{"formula": "LaRh6Si3Sb", "sg": "P-6m2", "xc": "r2SCAN", "absorption of a small sphere in water (400 to 700 nm) [μm²/μm³]": 14, "absorption of a small sphere in water (700 to 1350 nm) [μm²/μm³]": 4.3}
{"formula": "CaYAu3", "sg": "Cmcm", "xc": "r2SCAN", "absorption of a small sphere in water (400 to 700 nm) [μm²/μm³]": 31, "absorption of a small sphere in water (700 to 1350 nm) [μm²/μm³]": 6.1}
{"formula": "Ti2FePd", "sg": "P4/mmm", "xc": "r2SCAN", "absorption of a small sphere in water (400 to 700 nm) [μm²/μm³]": 14, "absorption of a small sphere in water (700 to 1350 nm) [μm²/μm³]": 6.1}
{"formula": "TiNiBi", "sg": "Pmma", "xc": "r²SCAN+rVV10", "absorption of a small sphere in water (400 to 700 nm) [μm²/μm³]": 12, "absorption of a small sphere in water (700 to 1350 nm) [μm²/μm³]": 4.6}